compound & symmetry & case & method & remark & result \\
\hline
tetragonal hafnia & - & Ni_Hf defect & DFT-HSE06 & further charges may be stable & (2+/3+) charge transition level above the VBM 1.21 eV; (2+/3+) charge transition level below the CBM 5.16 eV; (-/2+) charge transition level above the VBM 1.42 eV; (-/2+) charge transition level below the CBM 4.95 eV \\
Li2CaGeO4 (lithium calcium germanate) & I-42m, no. 121 & Ge_Li defect & DFT-HSE06 & - & (+/3+) charge transition level above the VBM 2.77 eV; (+/3+) charge transition level below the CBM 3.41 eV; (0/+) charge transition level above the VBM 5.01 eV; (0/+) charge transition level below the CBM 1.17 eV; (3-/2-) charge transition level above the VBM 5.62 eV; (3-/2-) charge transition level below the CBM 0.56 eV \\
Sn7GeO16 & Immm, no. 71 & V_Ge defect & r²SCAN with HSE06 band edges & - & (3+/4+) charge transition level above the VBM 0.16 eV; (3+/4+) charge transition level below the CBM 2.67 eV; (4-/3-) charge transition level above the VBM 2.63 eV; (4-/3-) charge transition level below the CBM 0.21 eV \\
spinel Sn3N4 & Fd-3m & N on Sn's site, site 8a at 0.12 0.12 0.12 & DD-RSH-CAM & further charges may be stable & (0/+) charge transition level above the VBM 1.66 eV; (0/+) charge transition level below the CBM 0.00 eV \\
RbZn2(HPO4)(PO4) & P-1, no. 2 & H_i defect & DFT-HSE06 & - & (-/+) charge transition level above the VBM 4.01 eV \\
CdBeTe2 & I-42d, no. 122 & Li_Cd defect & DFT-HSE06 & - & (-/0) charge transition level above the VBM 0.06 eV; (-/0) charge transition level below the CBM 2.68 eV \\
pyrochlore yttrium pyrogermanate & - & V_O defect, 48f site, fractional coordinates 0.42, 0.12, 0.12 & DFT-HSE06 & - & (0/2+) charge transition level above the VBM 3.50 eV; (0/2+) charge transition level below the CBM 1.69 eV; (-/0) charge transition level above the VBM 4.98 eV; (-/0) charge transition level below the CBM 0.20 eV; (2-/-) charge transition level above the VBM 5.00 eV; (2-/-) charge transition level below the CBM 0.19 eV \\
t-tellurium & - & O_Te defect & DFT-HSE06 & - & (2-/0) charge transition level above the VBM 0.52 eV \\
MgCN2 (magnesium cyanamide) & R-3m, no. 166 & substitutional vanadium impurity at the Mg site & DFT-HSE06 & - & (0/+) charge transition level above the VBM 1.87 eV; (0/+) charge transition level below the CBM 3.21 eV; (3-/0) charge transition level above the VBM 4.63 eV; (3-/0) charge transition level below the CBM 0.45 eV \\
diamond-cubic Ge & Fd-3m & interstitial F next to interstitial O & DFT-HSE06 & - & (-/+) charge transition level above the VBM 0.18 eV; (-/+) charge transition level below the CBM 0.56 eV \\
alpha-vanadium(V) oxide & - & F_O defect, at (0.25, 0.1, 0.49) on a 4e lattice site & DFT-HSE06 & - & (0/+) charge transition level above the VBM 2.44 eV; (0/+) charge transition level below the CBM 0.82 eV \\
LSO (lutetium oxyorthosilicate) & - & H_i defect & DD-RSH-CAM & - & (-/+) charge transition level above the VBM 5.40 eV; (-/+) charge transition level below the CBM 2.63 eV \\
MgZnSe2 & Pna21, no. 33 & Zn_Se defect, 4a position with (x, y, z) = (0.07, 0.62, 0.37) & DFT-HSE06 & further charges may be stable & (+/2+) charge transition level above the VBM 1.64 eV; (+/2+) charge transition level below the CBM 1.48 eV; (0/+) charge transition level above the VBM 1.99 eV; (0/+) charge transition level below the CBM 1.13 eV; (-/0) charge transition level above the VBM 2.76 eV; (-/0) charge transition level below the CBM 0.37 eV \\
M-yttrium tantalate & - & V_O defect, 8f site, fractional coordinates 0.24, 0.47, 0.21 & DFT-HSE06 & - & (+/2+) charge transition level above the VBM 3.52 eV; (+/2+) charge transition level below the CBM 2.20 eV; (0/+) charge transition level above the VBM 3.86 eV; (0/+) charge transition level below the CBM 1.86 eV; (-/0) charge transition level above the VBM 5.19 eV; (-/0) charge transition level below the CBM 0.52 eV \\
kyanite (Al2SiO5) & - & Al_i defect & r²SCAN with HSE06 band edges & further charges may be stable & (2+/3+) charge transition level above the VBM 4.94 eV; (2+/3+) charge transition level below the CBM 2.76 eV; (+/2+) charge transition level above the VBM 5.10 eV; (+/2+) charge transition level below the CBM 2.60 eV; (0/+) charge transition level above the VBM 7.61 eV; (0/+) charge transition level below the CBM 0.09 eV \\
stannite-type copper zinc silicon sulfide & - & V_Si defect & r²SCAN with HSE06 band edges & - & (2-/-) charge transition level above the VBM 1.39 eV; (2-/-) charge transition level below the CBM 1.16 eV; (3-/2-) charge transition level above the VBM 1.88 eV; (3-/2-) charge transition level below the CBM 0.67 eV; (4-/3-) charge transition level above the VBM 2.46 eV; (4-/3-) charge transition level below the CBM 0.08 eV \\